[HSE06] yttrium indium aluminum nitride YInAl2N4 (I-4, no. 82) (remark: doubtful): hole effective mass m_h* harmonically averaged over directions = 1.275 m₀
[r2SCAN+rVV10] P63/m Ti3Se4(10-10) on P-4m2 Ga2AsP(100) [zincblende (110)]: minimum distance across the interface d_min = 2.42 Å, interfacial dipole shift = -0.96 eV
[r²SCAN] silver bismuth ditelluride (R-3m, no. 166), I_Te, 1 in 14 (remark: doubtful): density of states within about 0.4 eV of the Fermi energy = 0.231 states/eV per atom
[PBE0] low quartz (silicon(IV) oxide), Hf_Si–S_O: (0/1+) defect level above the top of the valence band = 2.53 eV
[r2SCAN with HSE06 band edges] YCuTeS (P2_1/c, no. 14), F_Te, in the growth that favours it most: defect formation energy of the +1 charge state for E_F at the valence band edge = 1.75 eV, defect formation energy of the -1 charge state for E_F at the valence band edge = 3.67 eV
[r2SCAN + spin-orbit coupling] IrSiTe (P21/c) (remark: The undoped crystal's own electrons and holes change the coefficient by 10 μV/K or more up to 10¹⁸ per cm³ at 900 K, and the second set's often at heavier doping and lower temperature too. Those values hang on the gap, and on giving electrons and holes the same relaxation time. r2SCAN usually makes a gap too narrow. HSE06 gives these bands a gap of 1.51 eV): intrinsic electron or hole concentration at 600 K = 3.3e+15 cm^-3, intrinsic electron or hole concentration at 900 K = 3.2e+17 cm^-3
[r²SCAN] calcium technetium nitride Ca4TcN5 (I4, no. 79): formation enthalpy = -0.92 eV per atom
[HSE06] InVTe2O8 (P2_1/c, no. 14): theoretical direct gap E_g^dir = 4.10 eV, theoretical band gap with SOC = 4.08 eV, theoretical lowest direct energy gap with spin–orbit effects = 4.09 eV